DFT results

Compound & Space group & Method & Magnetic moment [μB per formula unit] \\
\hline
URh2Si2 & I4/mmm, #139 & GGA-PBEsol & 0.00 \\